Simulation summary

crystal; symmetry; system; functional; volume [Å³/atom]
Mg2SeS; P-4m2; -1% uniaxial strain along [100]; SevenNet-l3i5 (machine-learned potential); 24.9
L21 Ru₂SnZr; -; +0.5% biaxial strain in the (001) plane; MACE-MPA-0 (machine-learned potential); 16.9
CrCuPd₂; No. 123; -; r2SCAN meta-GGA; 14.0
KO₄RhSn; No. 74; -; r2SCAN meta-GGA; 14.0
BGa₂Mo; No. 2; -; r2SCAN meta-GGA; 14.5
HfSbSc; No. 139; -; r2SCAN meta-GGA; 22.7
Al₃CoIr₂Ti₃; No. 189; -; r2SCAN meta-GGA; 14.6
Ge₂HfN₂Zr₃; No. 156; -; r2SCAN meta-GGA; 15.7
CaBi2O(BO3)2; Pnma; -; r²SCAN+rVV10; 12.5
AlAuTi; No. 187; -; HSE06 hybrid DFT; 16.4
FeIn₅Sc; No. 123; -; r2SCAN meta-GGA; 21.8
MnCu3Fe6Al6; C2; -1% biaxial strain in the (010) plane; DFT (PBEsol); 11.4
B₇NP₆; No. 119; -; DFT (PBEsol); 10.7
Ni₂OsTe₆; No. 162; -; DFT-LDA; 22.2
ordered Cd₀.₇₅Zn₀.₂₅S; No. 160; -; r2SCAN meta-GGA; 23.9
double perovskite NiO₆Sr₂U; -; -; HSEsol; 13.1